crystal & space group & functional & result \\
\hline
Tl3CuTe2Se6 & C2/m & r²SCAN+rVV10 & solar absorptance αs (opaque) 40 %; light transmittance τv of a 10 nm layer 16 %; spectral width of the hyperbolic regime 0.00 eV; average interband ε₂ between 800 and 2500 nm 34 \\
B20 rhodium silicide & - & DFT (r2SCAN) & solar absorptance αs (opaque) 52 %; light transmittance τv of a 10 nm layer 29 %; average interband ε₂ between 800 and 2500 nm 27 \\
lithium neodymium germanide (LiNdGe) & P-62m & DFT (r2SCAN) & solar absorptance αs (opaque) 52 %; light transmittance τv of a 10 nm layer 20 %; spectral width of the hyperbolic regime 0.00 eV; average interband ε₂ between 800 and 2500 nm 13 \\
titanium palladium silicide (TiPdSi) & Pnma & DFT (r2SCAN) & solar absorptance αs (opaque) 43 %; light transmittance τv of a 10 nm layer 22 %; spectral width of the hyperbolic regime 0.00 eV; average interband ε₂ between 800 and 2500 nm 40 \\
ytterbium beryllium hydride (YbBe2H6) & P-1 & DFT (r2SCAN) & solar absorptance αs (opaque) 86 %; light transmittance τv of a 10 nm layer 85 %; spectral width of the hyperbolic regime 0.00 eV; average interband ε₂ between 800 and 2500 nm 3.5 \\
Sr2AgAuBi2 intermetallic & P3m1 & r²SCAN+rVV10 & solar absorptance αs (opaque) 53 %; light transmittance τv of a 10 nm layer 13 %; spectral width of the hyperbolic regime 0.00 eV; average interband ε₂ between 800 and 2500 nm 8.3 \\
La2YBi3 & I4/mmm & r²SCAN+rVV10 & solar absorptance αs (opaque) 59 %; light transmittance τv of a 10 nm layer 34 %; spectral width of the hyperbolic regime 0.00 eV; average interband ε₂ between 800 and 2500 nm 11 \\
arsenic monoselenide & P-3m1 & r²SCAN+rVV10 & solar absorptance αs (opaque) 42 %; light transmittance τv of a 10 nm layer 9 %; spectral width of the hyperbolic regime 0.00 eV; average interband ε₂ between 800 and 2500 nm 17 \\
barium calcium nickel carbide (Ba2Ca2Ni3C5) & C2/m & DFT (r2SCAN) & solar absorptance αs (opaque) 63 %; light transmittance τv of a 10 nm layer 47 %; spectral width of the hyperbolic regime 0.00 eV; average interband ε₂ between 800 and 2500 nm 14 \\
europium iron phosphide (EuFe2P2) & I4/mmm & DFT (r2SCAN) & solar absorptance αs (opaque) 49 %; light transmittance τv of a 10 nm layer 26 %; average interband ε₂ between 800 and 2500 nm 29 \\
Ba2CuIO6 & I4/mmm & DFT (r2SCAN) & solar absorptance αs (opaque) 80 %; light transmittance τv of a 10 nm layer 68 %; spectral width of the hyperbolic regime 0.00 eV; average interband ε₂ between 800 and 2500 nm 4.3 \\
BaPdAsO6 & P312 & DFT (r2SCAN) & solar absorptance αs (opaque) 82 %; light transmittance τv of a 10 nm layer 87 %; spectral width of the hyperbolic regime 0.00 eV; average interband ε₂ between 800 and 2500 nm 3.8 \\
Ca2YInO & P4/mmm & DFT (r2SCAN) & solar absorptance αs (opaque) 56 %; light transmittance τv of a 10 nm layer 29 %; spectral width of the hyperbolic regime 0.00 eV; average interband ε₂ between 800 and 2500 nm 15 \\
scandium copper beryllium phosphide (ScCuBeP2) & P3m1 & DFT (r2SCAN) & solar absorptance αs (opaque) 56 %; light transmittance τv of a 10 nm layer 28 %; spectral width of the hyperbolic regime 0.00 eV; average interband ε₂ between 800 and 2500 nm 8.3 \\